First-principles data

HfRhCo4 (space group #216) / r²SCAN+rVV10 / density of states N(E) averaged over approximately EF ± 0.2 eV: 0.864 states/eV per atom / spin polarization ratio near the Fermi energy: -54.78 % / largest atomic spin magnetic moment: 1.825 Bohr magnetons
AuGeSb (space group #216), +1% uniaxial strain parallel to [110] / MS2 / density of states N(E) averaged over approximately EF ± 0.2 eV: 0.256 states/eV per atom / mean Fermi velocity ⟨vF⟩: 7.675 10⁵ m/s / ΔE vs. the undeformed cell: 0.236 meV/atom / applied uniaxial stress (σ > 0 for tension): 0.491 GPa